DFT results

With r2SCAN+rVV10, we obtain for KCdSb (space group #129) a mean on site force constant (K) of 29 N/m, a mean on site force constant (Cd) of 55 N/m and a mean on site force constant (Sb) of 74 N/m.
Calculations on Co4SnSe8 (space group #216) with r²SCAN yield a mean on site force constant (Co) of 202 N/m, a mean on site force constant (Sn) of 182 N/m and a mean on site force constant (Se) of 146 N/m.
Calculations on CBBF (CsBe2(BO3)F2) (space group #155) with r²SCAN yield a mean on site force constant (Cs) of 38 N/m, a mean on site force constant (Be) of 283 N/m, a mean on site force constant (B) of 679 N/m, a mean on site force constant (O) of 415 N/m and a mean on site force constant (F) of 122 N/m.
Calculations on HfV2F8 (space group #12) with r2SCAN+U yield a mean on site force constant (Hf) of 488 N/m, a mean on site force constant (V) of 226 N/m and a mean on site force constant (F) of 130 N/m.